Simulation summary

compound & symmetry & functional & result \\
\hline
YIn$_7$ & Fm-3m & DFT-r2SCAN & unit-cell volume (32 atoms) 824.0 Å³; volume per atom 25.75 Å³ \\
SrAcB$_{12}$ & Fm-3m & DFT-r2SCAN & unit-cell volume (56 atoms) 590.2 Å³; volume per atom 10.54 Å³ \\
W$_2$Te$_3$Se & P-6m2 & r2SCAN+rVV10 & unit-cell volume 291.8 Å³; number of formula units Z 2; volume per atom 24.32 Å³ \\
Sr2Nb2O7 & P41212 & r2SCAN+rVV10 & unit-cell volume (44 atoms) 601.0 Å³; volume per atom 13.66 Å³ \\